Calculated properties

When the (110) surface of NbV5W4 in P4/mmm (8.6 Å film) is calculated with r²SCAN, the work function is 4.79 eV. When Ca3AuZn2 in P4/mmm is calculated with r²SCAN, the d_NN(Ca–Au) is 3.12 Å and the d_NN(Ca–Zn) is 3.14 Å. When MgMnMo2O8 in P-1 (2 + 2 superlattice) is calculated with HSE06 (remark: not the ground state), the calculated VBM–CBM gap is 2.01 eV. When La2Ni4BiSb3 in P-4m2 is calculated with r²SCAN, the interband part of Im ε(ω) at a photon energy of 0.5 eV is 70, the interband part of Im ε(ω) at a photon energy of 0.75 eV is 37, the interband part of Im ε(ω) at a photon energy of 1 eV is 26, the interband part of Im ε(ω) at a photon energy of 1.25 eV is 18, the interband part of Im ε(ω) at a photon energy of 1.5 eV is 16 and the interband part of Im ε(ω) at a photon energy of 2 eV is 16.